Computed values

1. SrMgVF₆ (P3̄1c): r2SCAN+U CV,m at 50 K 36.0 J/(mol K), CV,m at 100 K 90.0 J/(mol K), CV,m at 200 K 161.1 J/(mol K), CV,m at 298 K 190.8 J/(mol K), CV,m at 600 K 215.1 J/(mol K), CV,m at 1000 K 221.4 J/(mol K)
2. YAsTe (Pnma): r2SCAN+rVV10 CV,m at 50 K 27.0 J/(mol K), CV,m at 100 K 54.6 J/(mol K), CV,m at 200 K 68.7 J/(mol K), CV,m at 298 K 72.0 J/(mol K), CV,m at 600 K 74.1 J/(mol K), CV,m at 1000 K 74.7 J/(mol K)
3. NiTiF₆ (R3̄): r2SCAN+U CV,m at 50 K 26.4 J/(mol K), CV,m at 100 K 75.2 J/(mol K), CV,m at 200 K 135.2 J/(mol K), CV,m at 298 K 162.4 J/(mol K), CV,m at 600 K 188.8 J/(mol K), CV,m at 1000 K 195.2 J/(mol K)
4. CuZnMnSnSe₄ (I4̄): r2SCAN+rVV10 CV,m at 50 K 80.8 J/(mol K), CV,m at 100 K 143.2 J/(mol K), CV,m at 200 K 181.6 J/(mol K), CV,m at 298 K 191.2 J/(mol K), CV,m at 600 K 197.6 J/(mol K), CV,m at 1000 K 198.4 J/(mol K)
5. LaRhTeO₆ (P3̄1c): r²SCAN CV,m at 50 K 27.9 J/(mol K), CV,m at 100 K 67.5 J/(mol K), CV,m at 200 K 130.5 J/(mol K), CV,m at 298 K 167.4 J/(mol K), CV,m at 600 K 207.0 J/(mol K), CV,m at 1000 K 217.8 J/(mol K)
6. RbCaSb (P4/nmm): r2SCAN+rVV10 CV,m at 50 K 40.8 J/(mol K), CV,m at 100 K 60.6 J/(mol K), CV,m at 200 K 70.5 J/(mol K), CV,m at 298 K 72.9 J/(mol K), CV,m at 600 K 74.4 J/(mol K), CV,m at 1000 K 74.7 J/(mol K)
7. Ca₂ZrSi₄O₁₂ (P2₁/m): r²SCAN CV,m at 50 K 46 J/(mol K), CV,m at 100 K 131 J/(mol K), CV,m at 200 K 249 J/(mol K), CV,m at 298 K 317 J/(mol K), CV,m at 600 K 414 J/(mol K), CV,m at 1000 K 448 J/(mol K)
8. La3ZnAlS7 (P63): r²SCAN CV,m at 50 K 77 J/(mol K), CV,m at 100 K 167 J/(mol K), CV,m at 200 K 246 J/(mol K), CV,m at 298 K 272 J/(mol K), CV,m at 600 K 292 J/(mol K), CV,m at 1000 K 296 J/(mol K)
9. KLiMnO₂ (C2/m): r2SCAN+U CV,m at 50 K 20.0 J/(mol K), CV,m at 100 K 48.5 J/(mol K), CV,m at 200 K 85.0 J/(mol K), CV,m at 298 K 102.0 J/(mol K), CV,m at 600 K 118.0 J/(mol K), CV,m at 1000 K 122.5 J/(mol K)
10. Ba₃Al₁₀GeO₂₀ (C2/m): r²SCAN CV,m at 50 K 75 J/(mol K), CV,m at 100 K 204 J/(mol K), CV,m at 200 K 432 J/(mol K), CV,m at 298 K 578 J/(mol K), CV,m at 600 K 758 J/(mol K), CV,m at 1000 K 813 J/(mol K)
11. CaMgCoF6 (P-31c): r2SCAN+U CV,m at 50 K 27.9 J/(mol K), CV,m at 100 K 83.7 J/(mol K), CV,m at 200 K 159.3 J/(mol K), CV,m at 298 K 189.9 J/(mol K), CV,m at 600 K 215.1 J/(mol K), CV,m at 1000 K 220.5 J/(mol K)
12. K₂FeF₅ (C2/m): r2SCAN+U CV,m at 50 K 46.4 J/(mol K), CV,m at 100 K 103.2 J/(mol K), CV,m at 200 K 155.2 J/(mol K), CV,m at 298 K 175.2 J/(mol K), CV,m at 600 K 192.8 J/(mol K), CV,m at 1000 K 196.8 J/(mol K)
13. TcO3F (P21/c): r2SCAN+rVV10 CV,m at 50 K 19.0 J/(mol K), CV,m at 100 K 42.5 J/(mol K), CV,m at 200 K 74.0 J/(mol K), CV,m at 298 K 90.5 J/(mol K), CV,m at 600 K 112.0 J/(mol K), CV,m at 1000 K 119.5 J/(mol K)
14. Zn₂InPN₄ (Pmn2₁): r²SCAN CV,m at 50 K 20.8 J/(mol K), CV,m at 100 K 56.0 J/(mol K), CV,m at 200 K 104.8 J/(mol K), CV,m at 298 K 137.6 J/(mol K), CV,m at 600 K 177.6 J/(mol K), CV,m at 1000 K 191.2 J/(mol K)
15. Ba₆Te₃Se₂S (C2/m): r2SCAN+rVV10 CV,m at 50 K 170 J/(mol K), CV,m at 100 K 254 J/(mol K), CV,m at 200 K 287 J/(mol K), CV,m at 298 K 294 J/(mol K), CV,m at 600 K 298 J/(mol K), CV,m at 1000 K 299 J/(mol K)
16. C₄H₆NiO₆ (P2₁/c): r2SCAN+U+rVV10 CV,m at 50 K 29 J/(mol K), CV,m at 100 K 78 J/(mol K), CV,m at 200 K 139 J/(mol K), CV,m at 298 K 185 J/(mol K), CV,m at 600 K 280 J/(mol K), CV,m at 1000 K 342 J/(mol K)